{"compound": "Rb2LiNp3S8", "space_group": "P1", "method": "r2SCAN+rVV10 shifted to the HSE06 gap", "static refractive index n(0)": 2.36, "ε_inf": 5.58, "refractive index at 589 nm": 2.34, "long-wavelength birefringence": 0.451, "Δn(589 nm)": 0.785, "direct absorption onset at α = 1 μm⁻¹ [eV]": 1.54}
{"compound": "antifluorite Mg2Si(111) with a cubic Ge(111) overlayer", "method": "r2SCAN+rVV10", "work of separation (WoS) [J/m2]": 1.22, "minimum atom–atom distance between film and substrate [Å]": 2.61, "interface dipole potential step ΔV [eV]": 1.85}
{"compound": "(001)-oriented TaRhSi surface", "space_group": "Pnma", "system": "slab thickness = 10.9 Å", "method": "r2SCAN+D3(BJ)", "specific surface energy [J/m2]": 3.5}
{"compound": "CsPuH2Br8", "space_group": "P-1", "method": "r2SCAN+rVV10", "E above hull [meV per atom]": 42, "atomization energy per atom [eV/atom]": 2.84, "mass density [g/cm3]": 4.61, "SOC-corrected formation energy [eV/atom]": -1.112}
{"compound": "La2MgPt3Ge4", "space_group": "P-4m2", "method": "r2SCAN meta-GGA", "imaginary part of the dielectric constant due to interband transitions at 3 eV": 13, "imaginary part of the dielectric constant due to interband transitions at 5 eV": 7.6}
{"compound": "La2YCo2B2N3", "space_group": "I4/mmm", "method": "r2SCAN meta-GGA", "shortest B–N distance [Å]": 1.50, "shortest Co–B distance [Å]": 2.10, "shortest Y–N distance [Å]": 2.38, "shortest La–N distance [Å]": 2.53}
{"compound": "LiPaSnS4", "space_group": "Imma", "method": "r2SCAN+rVV10", "avg. Bader charge (Li) [e]": 0.91, "avg. Bader charge (Pa) [e]": 2.32, "avg. Bader charge (Sn) [e]": 1.13, "avg. Bader charge (S) [e]": -1.09}
{"compound": "WNiP2", "space_group": "P63/mmc", "method": "r2SCAN meta-GGA", "remark": "without LO-TO splitting", "highest Γ-point phonon frequency [cm⁻¹]": 385}
{"compound": "SiSeS", "space_group": "Cmmm", "system": "calculated at 300 K", "method": "r2SCAN+rVV10", "median group velocity of heat-carrying phonons along the direction of lowest thermal conductivity [km/s]": 1.1, "τ_median of heat carriers along the axis of smallest κ [ps]": 9.2}
{"compound": "Ba2P6O17", "space_group": "P21/c", "method": "r2SCAN shifted to the HSE06 gap", "direct absorption onset at α = 1 μm⁻¹ [eV]": 7.87, "calculated absorption onset relative to the band gap [eV]": 0.79, "direct absorption onset at α = 10 μm⁻¹ [eV]": 8.80, "α at 589 nm (direct transitions only) [per μm]": 0.00, "maximum theoretical PV efficiency for a 0.5-micrometer-thick absorber (direct absorption only) [%]": 0.0}
{"compound": "Er2O2(CN2)", "space_group": "P-3m1", "system": "calculated at 300 K", "method": "r2SCAN meta-GGA", "size of cubic forces relative to harmonic forces in per cent for classical thermal motion": 15, "percentage contribution of four-phonon processes to the scattering of heat-carrying phonons": 12, "percentage contribution of tunneling to thermal conductivity": 3}
{"compound": "Ni2ZnSi2", "space_group": "P-3m1", "method": "r2SCAN meta-GGA", "shortest Ni–Si distance [Å]": 2.24, "shortest Ni–Zn distance [Å]": 2.41}
{"compound": "TcGa2Sn", "space_group": "P-421m", "method": "r2SCAN+rVV10", "mass density [g/cm3]": 7.60, "ΔE vs. competing phases [meV per atom]": -5, "atomization energy per atom [eV/atom]": 4.26}
{"compound": "YMg2Ti3S8", "space_group": "R-3m", "method": "r2SCAN meta-GGA", "avg. Bader charge (Y) [e]": 2.03, "avg. Bader charge (Mg) [e]": 1.68, "avg. Bader charge (Ti) [e]": 1.75, "avg. Bader charge (S) [e]": -1.33}
{"compound": "KMgSb", "space_group": "P4/nmm", "system": "calculated at 600 K", "method": "r2SCAN+rVV10", "κL along a [W/mK]": 2.5, "κph ∥ b [W/mK]": 2.5, "lattice thermal conductivity along [001] [W/mK]": 0.90}
{"compound": "ilmenite-type MgGeO3", "space_group": "R-3", "system": "Ge on Mg's site", "method": "r2SCAN with HSE06 band edges", "remark": "further charges may be stable", "transition level ε(2+/0) measured from the VBM [eV]": 4.13, "transition level ε(2+/0) measured down from the CBM [eV]": 1.81}